DFT results

- lanthanum dioxide carbonate [C2/c, no. 15]: DFT-r2SCAN average vibrational frequency of the lanthanum atoms 141 cm-1, average vibrational frequency of the carbon atoms 1007 cm-1, average vibrational frequency of the oxygen atoms 436 cm-1
- strontium zinc zirconium nitride (SrZnZr2N4) [Cmcm, no. 63]: DFT-r2SCAN average vibrational frequency of the strontium atoms 142 cm-1, average vibrational frequency of the zinc atoms 221 cm-1, average vibrational frequency of the zirconium atoms 188 cm-1, average vibrational frequency of the nitrogen atoms 461 cm-1
- CsCa(N3)3·H2O [P-1, no. 2]: DFT-r2SCAN average vibrational frequency of the cesium atoms 53 cm-1, average vibrational frequency of the calcium atoms 202 cm-1, average vibrational frequency of the oxygen atoms 368 cm-1, average vibrational frequency of the nitrogen atoms 626 cm-1, average vibrational frequency of the hydrogen atoms 1678 cm-1
- BaAg2SiSe3S [P1, no. 1]: r²SCAN+rVV10 average vibrational frequency of the silver atoms 71 cm-1, average vibrational frequency of the barium atoms 80 cm-1, average vibrational frequency of the silicon atoms 370 cm-1, average vibrational frequency of the selenium atoms 141 cm-1, average vibrational frequency of the sulfur atoms 233 cm-1
- rubidium magnesium iron hydride (Rb2MgFeH6) [P-3m1, no. 164]: DFT-r2SCAN average vibrational frequency of the rubidium atoms 73 cm-1, average vibrational frequency of the magnesium atoms 281 cm-1, average vibrational frequency of the iron atoms 238 cm-1, average vibrational frequency of the hydrogen atoms 1029 cm-1
- CaLaO(BO3) [Pnma, no. 62]: DFT-r2SCAN average vibrational frequency of the calcium atoms 208 cm-1, average vibrational frequency of the lanthanum atoms 146 cm-1, average vibrational frequency of the boron atoms 869 cm-1, average vibrational frequency of the oxygen atoms 429 cm-1
- zinc cobalt aluminum oxide (Zn3CoAl8O16) [P-4m2, no. 115]: r²SCAN+U average vibrational frequency of the zinc atoms 206 cm-1, average vibrational frequency of the cobalt atoms 232 cm-1, average vibrational frequency of the aluminum atoms 430 cm-1, average vibrational frequency of the oxygen atoms 523 cm-1
- Li2(OH)I [Pnma, no. 62]: DFT-r2SCAN average vibrational frequency of the lithium atoms 367 cm-1, average vibrational frequency of the oxygen atoms 373 cm-1, average vibrational frequency of the hydrogen atoms 1626 cm-1, average vibrational frequency of the iodine atoms 58 cm-1